Computed values

Au3Pd4Ti (I4/mmm, #139), neutral Au antisite on the Ti site, supercell of 32 atoms by optPBE-vdW => density of states N(E) averaged over approximately EF ± 0.4 eV 0.498 states/eV per atom
Sr2YNbO6 (Fm-3m) by r²SCAN shifted to the HSE06 gap => direct absorption onset at α = 10 μm⁻¹ 5.07 eV, 589 nm absorption coefficient due to k-conserving transitions 0.00 per μm, ideal solar cell efficiency for a 0.5 μm thick absorber with direct absorption only 0.0 %
LiSiBO4 (Pc, #7) by DFT-r2SCAN => r2SCAN-calculated ε_inf 2.60
ScCdKCl6 (P-31c, #163) by r²SCAN+rVV10 => principal EFG component Vzz at the K site -0.41 ×10²¹ V/m², η of the EFG at K 0.00, K quadrupolar coupling constant CQ (absolute value) 0.593 MHz, position of the highest-frequency peak in the potassium NQR spectrum 0.296 MHz, principal EFG component Vzz at the Cd site 0.87 ×10²¹ V/m², η of the EFG at Cd 0.00
CaTeO3 (calcium tellurite) (Pnma, #62) by DFT-r2SCAN => mean Bader basin volume V_Bader of Ca 12.0 Å^3, mean Bader basin volume V_Bader of Te 17.3 Å^3, mean Bader basin volume V_Bader of O 15.4 Å^3
TaLaCa2N4 (Pmn2_1, #31) by DFT-r2SCAN => Ps 63.6 μC/cm², upper bound on the polarization switching barrier 80.3 meV/atom, upper limit on the depth of the polar energy well 80.3 meV/atom, ideal polarisation reversal field (upper limit) 19.4 MV/cm, E_nonpolar − E_polar 80.3 meV/atom
1T-hafnium ditelluride (P-3m1, #164), -1.2% (0001) biaxial strain by DFT (LDA) => calculated band-gap energy 0.0 eV
KCaAsO4·8H2O (Amm2, #38) by r²SCAN+rVV10 => calculated minimum direct energy gap 5.22 eV
ordered V2In0.5Al0.5C (P-6m2, #187) by DFT-r2SCAN => magnetic moment 0.0 μB/atom
Mo8WTa3 (P1, #1), neutral Mo vacancy (site 7 of 8), supercell of 24 atoms by DFT-PBEsol => density of states N(E) averaged over approximately EF ± 0.4 eV 0.665 states/eV per atom
NiMgO3 (R-3, #148), at 300 kelvin by r²SCAN+U => size of cubic forces relative to harmonic forces in per cent for classical thermal motion 12, four-phonon percentage of the total scattering rate of heat-carrying phonons 3, percentage of lattice thermal conductivity from wave-like tunnelling 1
Mo3KTe3 (P6_3/m, #176) by r²SCAN+rVV10 => density of states at the Fermi level with spin-orbit coupling 0.11 per eV per atom
Au2KPSe4 (I222, #23), Ge-for-P substitution, 1/4 substitution by DFT-HSE06 (remark: doubtful: it includes the strain energy of another functional's geometry) => substitution energy E_sub 0.2 eV
NpLiNaO4 (Imma, #74) by DFT-r2SCAN => electron effective mass along b 2.1 m_e
CuPaGeO (P4/nmm, #129) by DFT-r2SCAN => Ge 4s PDOS per atom integrated over occupied states 1.3, centroid of the occupied Ge 4s PDOS (EF = 0) -9.02 eV, Ge 4p PDOS per atom integrated over occupied states 3.1, centroid of the occupied Ge 4p PDOS (EF = 0) -2.90 eV, O 2p PDOS per atom integrated over occupied states 4.6, centroid of the occupied O 2p PDOS (EF = 0) -6.29 eV
YV2Fe10 (Immm) by DFT-r2SCAN => volume magnetization μ0M 1.32 T, electron spin polarisation at εF -24 % [experiment: YV2Fe10 (ThMn12 type, I4/mmm): saturation moment per atom 1.31 μB (4.2 K)]
Rb2CuCl4·2H2O (P4_2/mnm, #136) by DFT-r2SCAN => ∂Eg/∂p -18.9 meV/GPa, calculated bandgap volume deformation potential αV 0.37 eV, calculated change in the smallest direct energy gap per unit volumetric strain 1.83 eV, log-log slope of magnetic moment versus volume 0.03, bulk modulus 19.5 GPa
PtLaGe3 (I4mm, #107), uniaxial strain ∥ [001]: +1.5% by DFT-r2SCAN => length of lattice vector a 4.518 angstrom, lattice constant c 10.00 angstrom, crystal density 8.975 g/cc, ⟨dNN⟩ 2.647 angstrom, shortest Ge–neighbor distance in the first coordination shell 2.478 angstrom, first-shell Ge bond distance (max.) 2.684 angstrom
NiAgP4O12 (C2/c, #15) by r²SCAN+U => largest local spin moment inside an integration sphere 1.74 μB, altermagnetic stabilisation energy, min E_other − min EAM -2.0 meV per magnetic atom
HfTi2GeO8 (Imm2), on the lattice of HfSn2GeO8 by BEEF-vdW => calculated minimum direct band gap 1.227 eV
RuLiO3 (R-3m, #166) by DFT-r2SCAN => crystal density 4.302 g/cc, ⟨dNN⟩ 1.959 angstrom, length of lattice vector a 5.306 angstrom, lattice constant c 14.82 angstrom, Li-site bond length averaged over the 9 nearest neighbours 2.588 angstrom
chalcopyrite zinc germanium phosphide, P antisite on the Zn site by DD-RSH-CAM => transition level ε(0/−) measured from the VBM 1.37 eV, transition level ε(0/−) measured down from the CBM 0.53 eV
TlLiSe (P4/nmm, #129) by HSE06 with spin-orbit coupling => calculated band-gap energy 1.2 eV
Ni15Mn4Nb (P4/mmm, #123) by DFT-r2SCAN => Nb 4d partial density of states at the Fermi level per eV per Nb atom 0.40, Mn 3d partial density of states at the Fermi level per eV per Mn atom 0.14, Ni 3d partial density of states at the Fermi level per eV per Ni atom 0.47
Hf2MgC (P6_3/mmc, #194) by DFT-r2SCAN => Hf 5d PDOS per atom integrated over occupied states 3.0, centroid of the occupied Hf 5d PDOS (EF = 0) -2.28 eV, C 2p PDOS per atom integrated over occupied states 3.3, centroid of the occupied C 2p PDOS (EF = 0) -3.55 eV
Co2P5O15 (P2/c, #13) by r²SCAN+U (remark: may be too low, without LO-TO splitting) => largest phonon frequency in the Brillouin zone 1264 cm⁻¹
Lu4Ba3O9 (R32, #155) by DFT-r2SCAN => hole effective mass in the ab plane 6.0 m_e, hole effective mass along c 1.7 m_e
CsNpP2O8 (P-3, #147) by r²SCAN shifted to the HSE06 gap => static refractive index n(0) 1.74, ion-clamped dielectric constant 3.02, index of refraction n for 589 nm light 1.79, birefringence in the long-wavelength limit 0.019, birefringence at a wavelength of 589 nm 0.017, Abbe number (νd) 18
ordered InTe0.5Se0.5 (P-3m1, #164), nanosheet, 2-layer slab by r²SCAN+rVV10 => electron effective mass 0.16 m_e
Sc3CeNa4Se8 (R-3m, #166) by DFT-r2SCAN => volume 24 Å3/atom
cavoite (V3CaO7) by r²SCAN+U => crystal density 3.53 g/cc, ΔE vs. competing phases 1 meV/atom
Mg3Hf2TiN6 (C2/m) by r²SCAN + SOC => r2SCAN band gap with spin-orbit coupling 1.07 eV